DFT results

r²SCAN+U run on Mg5NiO6 (C2/m), (131) slab, terminated by Mg5NiO6 over Mg5NiO6 finished: height of occupied surface states above the valence-band maximum (VBM) = 0.24 eV, depth of empty surface states below the conduction band minimum = 0.79 eV, mean tensile surface stress (τ11 + τ22)/2 = 3.5 N/m
r2SCAN meta-GGA run on α-lanthanum metaborate, (10-1) slab, terminated by 2 O over B finished: height of occupied surface states above the valence-band maximum (VBM) = 0.35 eV, depth of empty surface states below the conduction band minimum = 0.27 eV, mean tensile surface stress (τ11 + τ22)/2 = 1.7 N/m
r2SCAN meta-GGA run on La2Si3O9 (C2/m), (001) slab, terminated by half a layer of O over 2 O and Si finished: height of occupied surface states above the valence-band maximum (VBM) = 0.60 eV, mean tensile surface stress (τ11 + τ22)/2 = 1.6 N/m
r²SCAN+U run on Ba2CoMoO6 (Fm-3m), (110) surface, ending in 2 O over Ba2CoMoO2 finished: height of occupied surface states above the valence-band maximum (VBM) = 0.25 eV, mean tensile surface stress (τ11 + τ22)/2 = 0.5 N/m
r2SCAN meta-GGA run on Ca2SiS4 (Pnma), (100) surface, ending in Ca over 2 S finished: height of occupied surface states above the valence-band maximum (VBM) = 0.82 eV, mean tensile surface stress (τ11 + τ22)/2 = -1.5 N/m
r²SCAN+U run on CrTiTaO6 (P42nm), (110) slab, terminated by 3 O over Cr2Ti2Ta2O6 finished: height of occupied surface states above the valence-band maximum (VBM) = 0.65 eV, depth of empty surface states below the conduction band minimum = 0.39 eV, mean tensile surface stress (τ11 + τ22)/2 = 0.8 N/m
r2SCAN meta-GGA run on HfSi2O6 (C2/c), (100) surface, ending in 2 O over Si and O finished: height of occupied surface states above the valence-band maximum (VBM) = 0.40 eV, depth of empty surface states below the conduction band minimum = 0.55 eV, mean tensile surface stress (τ11 + τ22)/2 = -0.9 N/m
r2SCAN meta-GGA run on barium zinc pyrophosphate (BaZnP2O7) (P-1), (001) slab, terminated by BaO over 2 O finished: height of occupied surface states above the valence-band maximum (VBM) = 0.59 eV, mean tensile surface stress (τ11 + τ22)/2 = -0.5 N/m